DFT results

PbC2O4·2H2O [Pnma]
functional: r2SCAN+rVV10
gap slope with pressure: -120 meV/GPa
theoretical gap slope with log volume: 3.72 eV
theoretical least direct gap slope with log volume: 3.12 eV
hydrostatic bulk modulus: 31.1 GPa

H-type La₂Si₂O₇
functional: r2SCAN
gap slope with pressure: 35.3 meV/GPa
theoretical gap slope with log volume: -4.35 eV
hydrostatic bulk modulus: 123 GPa

Ca2 Cr1 O7 P1 [Cm]
functional: r2SCAN+U
gap slope with pressure: -4.5 meV/GPa
theoretical gap slope with log volume: 0.38 eV
theoretical least direct gap slope with log volume: 0.18 eV
log moment slope with log volume: 0.18
hydrostatic bulk modulus: 84.7 GPa

Cr2 K2 O8 Sr1 [R3̄m]
functional: r2SCAN
gap slope with pressure: -4.7 meV/GPa
theoretical gap slope with log volume: 0.21 eV
theoretical least direct gap slope with log volume: 0.06 eV
hydrostatic bulk modulus: 45.6 GPa

C₁₀H₂₀O₂Si [P1̄]
functional: r2SCAN+rVV10
gap slope with pressure: 162 meV/GPa
theoretical gap slope with log volume: -2.13 eV
theoretical least direct gap slope with log volume: -2.08 eV
hydrostatic bulk modulus: 13.1 GPa

Ba6 N2 Te3 [R3̄c]
functional: r2SCAN+rVV10
gap slope with pressure: -47.4 meV/GPa
theoretical gap slope with log volume: 1.71 eV
theoretical least direct gap slope with log volume: 0.91 eV
hydrostatic bulk modulus: 36.1 GPa

MgZnNiMnTi4O12 [P1]
functional: r2SCAN+U
gap slope with pressure: -18.9 meV/GPa
theoretical gap slope with log volume: 3.46 eV
theoretical least direct gap slope with log volume: 3.39 eV
log moment slope with log volume: 0.06
hydrostatic bulk modulus: 183 GPa

Fe3 Na1 O12 P3 [C2/c]
functional: r2SCAN+U
gap slope with pressure: 10.0 meV/GPa
theoretical gap slope with log volume: -1.10 eV
theoretical least direct gap slope with log volume: -1.11 eV
log moment slope with log volume: 0.03
hydrostatic bulk modulus: 110 GPa

C₁₆H₁₀S₂ [P1̄]
functional: r2SCAN+rVV10
gap slope with pressure: -73.0 meV/GPa
theoretical gap slope with log volume: 0.79 eV
theoretical least direct gap slope with log volume: 0.79 eV
hydrostatic bulk modulus: 10.8 GPa

Ca3 Mo1 O6 [P2₁/c]
functional: r2SCAN
gap slope with pressure: 11.1 meV/GPa
theoretical gap slope with log volume: -1.45 eV
theoretical least direct gap slope with log volume: -0.77 eV
hydrostatic bulk modulus: 130 GPa

C₁₀H₈Br₂HgN₂S₂ [C2/c]
functional: r2SCAN+rVV10
gap slope with pressure: -187 meV/GPa
theoretical gap slope with log volume: 1.97 eV
theoretical least direct gap slope with log volume: 2.36 eV
hydrostatic bulk modulus: 10.6 GPa

C4H2Cl2N2 [P21/c]
functional: r2SCAN+rVV10
gap slope with pressure: -124 meV/GPa
theoretical gap slope with log volume: 1.46 eV
theoretical least direct gap slope with log volume: 1.39 eV
hydrostatic bulk modulus: 11.8 GPa

B1 Cu1 S2 [I4̄2d]
functional: r2SCAN
gap slope with pressure: -13.1 meV/GPa
theoretical gap slope with log volume: 1.62 eV
theoretical least direct gap slope with log volume: 1.62 eV
hydrostatic bulk modulus: 123 GPa

Ca2 Nb1 O6 Ti1 [P2₁/m]
functional: r2SCAN+U
gap slope with pressure: -26.6 meV/GPa
theoretical gap slope with log volume: 4.42 eV
theoretical least direct gap slope with log volume: 4.57 eV
log moment slope with log volume: 0.78
hydrostatic bulk modulus: 166 GPa

As2 S6 Sn1 Tl2 [P3̄]
functional: r2SCAN+rVV10
gap slope with pressure: 24.0 meV/GPa
theoretical gap slope with log volume: -0.79 eV
hydrostatic bulk modulus: 33.0 GPa

C26H31NO3 [P1]
functional: r2SCAN+rVV10
gap slope with pressure: -4.5 meV/GPa
theoretical gap slope with log volume: 0.06 eV
theoretical least direct gap slope with log volume: 0.04 eV
hydrostatic bulk modulus: 12.8 GPa